Calculated properties

Formula, Space group, Theory, Result
monoclinic W2Mo2S7Se, Pm, PBE+D3(BJ), unit cell volume (12 atoms) 211.3 Å³
CsSbF6, R-3, SevenNet-0+D3(BJ) (machine-learned potential), "volume of the unit cell (hexagonal axes, Z = 3) 438.5 Å³"
Janus SnSSe, -, rev-vdW-DF2, cell volume V 75.20 Å³; number of formula units Z 1
ZnTi4In5, P4/mmm, MACE-MPA-0 (machine-learned potential), cell volume 191.8 Å³; number of atoms in the cell 10
zincblende CdSe, -, r2SCAN meta-GGA, conventional cell volume (8 atoms) 231.3 Å³
Heusler Ni2VSn, -, HSE06+D3, conventional cell volume (16 atoms) 210.1 Å³; volume per atom 13.13 Å³
L12 YPt3, -, DFT (PBE), volume of the conventional unit cell 70.08 Å³; number of formula units Z 1
monoclinic TiSnO4, P2/c, HSE06 hybrid DFT, conventional cell volume (12 atoms) 131.2 Å³; volume per atom 10.93 Å³
monoclinic ZrTi3O8, Cm, SevenNet-0+D3(BJ) (machine-learned potential), volume of the unit cell 296.5 Å³; number of formula units Z 2; volume per atom 12.36 Å³
cubic CaGa2O4, Fd-3m, r2SCAN meta-GGA, conventional cell volume (Z = 8) 655.8 Å³
hexagonal La5OsAl3, P63/mcm, DFT (PBE), unit-cell volume 530.1 Å³; number of formula units Z 2
Bi5Sb3, R3m, PET-OMAD-S (machine-learned potential), volume of the conventional unit cell (hexagonal axes) 787.0 Å³; number of formula units Z 3; volume per atom 32.79 Å³
InSbSe, Pnma, HSEsol, cell volume (12 atoms) 345.5 Å³; volume per atom 28.79 Å³
rhombohedral BaCu, R-3m, SevenNet-l3i5 (machine-learned potential), unit cell volume (hexagonal axes) 437.0 Å³; number of atoms in the cell 12
RbBr3, Cmcm, r²SCAN+rVV10, unit cell volume 573.4 Å³; number of atoms in the cell 16
Cd2ZnO3, P-6m2, optB86b-vdW, cell volume V 173.5 Å³; number of formula units Z 2
HfNb2O7, Pa-3, r2SCAN meta-GGA, unit cell volume 777.5 Å³; number of formula units Z 4
tetragonal LaAg2Al2, I4/mmm, OFR2, cell volume V 209.9 Å³; number of formula units Z 2
hexagonal Ba2Mn2Sb2O, P63/mmc, r²SCAN+rVV10, conventional cell volume (Z = 2) 379.4 Å³
monoclinic Y2C3Sb, P21/c, r²SCAN+rVV10, volume of the unit cell (48 atoms) 869.8 Å³
hexagonal Pt5Ag, P-62m, SevenNet-l3i5 (machine-learned potential), unit cell volume 98.71 Å³; number of atoms in the cell 6; volume per atom 16.45 Å³
tetragonal BaMg2AgIn, I4mm, DFT (PBEsol), unit cell volume (Z = 2) 274.2 Å³
rhombohedral InSbF6, R-3, r2SCAN meta-GGA, conventional cell volume (hexagonal axes) 378.5 Å³; number of atoms in the cell 24; volume per atom 15.77 Å³
orthorhombic Ga2TaAsO8, Cmmm, r2SCAN meta-GGA, volume of the unit cell 244.4 Å³; number of atoms in the cell 24
Pd4In3Sn2Sb, P3m1, OFR2, unit cell volume (10 atoms) 209.3 Å³
cubic LiMgAs, F-43m, HSEsol, cell volume V 230.4 Å³; number of atoms in the cell 12
monoclinic Co2Ni3Al2, C2/m, MACE-MPA-0 (machine-learned potential), cell volume V (14 atoms) 162.1 Å³
monoclinic Al2TaNbO8, Cm, MACE-MPA-0 (machine-learned potential), unit cell volume 293.8 Å³; number of formula units Z 2
MgHg2S3, Cm, N12, volume of the conventional unit cell 584.6 Å³; number of formula units Z 4; volume per atom 24.36 Å³
Cd2STe, P-4m2, PET-OMAD-S (machine-learned potential), unit-cell volume (4 atoms) 116.8 Å³
B2 ZrZn, -, r2SCAN meta-GGA, unit-cell volume 36.74 Å³; number of formula units Z 1; volume per atom 18.37 Å³
UAg2Si2, I4/mmm, PET-OMat-S (machine-learned potential), conventional cell volume (Z = 2) 183.9 Å³